Calculated properties

crystal & space group & theory & result \\
\hline
Cs3KBa3Zn4Sn4Te17 & R3m & r2SCAN+rVV10 & unit cell volume (hexagonal axes) 4042 Å³; number of formula units Z 3 \\
B2 CoHf & #221 & DFT (r2SCAN) & cell volume V (2 atoms) 31.84 Å³ \\